Compound, Symmetry, Case, Theory, Remark, Mean electronic relative permittivity, Long-wavelength refractive index (mean over directions)
rhombohedral NaLuPo2, "R-3m, no. 166", under uniaxial strain of +1.6% in the [11-20] direction, PBEsol, doubtful, 9.463, 3.076
monoclinic CaTaVO6, "Cm, no. 8", -, PBEsol, -, 3.446, 1.856
AuGeP, R3m, -, PBEsol, doubtful, 13.92, 3.731
orthorhombic SiSO, "I2_12_12_1, no. 24", -, r2SCAN+D3(BJ)-ATM, -, 3.427, 1.851
AgZn2AlSe2S2, Fmm2, -, r2SCAN+D3(BJ), -, 5.871, 2.423
monoclinic Sr2Sc3InO8, "Cm, no. 8", -, PBEsol, -, 4.606, 2.146
orthorhombic Rb3KI4, "Cmmm, no. 65", -, EV93, -, 2.635, 1.623
tetragonal Be2Hg2ZnS5, "I-4m2, no. 119", -, PBEsol, doubtful, 7.385, 2.717